DFT results

| Crystal | Symmetry | Case | Method | Result |
|---|---|---|---|---|
| Si4 Ti1 W1 Zr2 | No. 6 | - | SCAN | electronic DOS in a window of about ±0.2 eV centered on the Fermi energy 0.480 states/eV per atom |
| full-Heusler TaFe2Al | Fm-3m | at 4 GPa | r²SCAN | min. optical phonon freq. at Γ (imag. as negative) 229.6 cm⁻¹; average κ$_L$ at 300 K 38.00 W/m·K; mean κ$_{lat}$ of the monoisotopic crystal at T = 300 K 38.54 W/m·K |
| α-Sr$_2$VO$_4$ | No. 139 | - | r2SCAN+U | maximum magnetic moment on an individual atom 0.77 μB; J$_s$ 0.00 T; min(E$_{non}$-FM) − E$_{FM}$ -11 meV per magnetic atom |
| Sc2Co3Zn | R-3m | - | r²SCAN | magnetic moment 0.64 μ_B/atom |